First-principles data

LiCoPdF$_{6}$ (lithium cobalt palladium fluoride) in P-31c, No. 163; r²SCAN; unit-cell volume: 197.5 Å³; number of atoms in the cell: 18; volume per atom: 10.97 Å³
stannite-type ZnCu$_{2}$GeSe$_{4}$; HISS; unit cell volume: 348.4 Å³; number of formula units Z: 2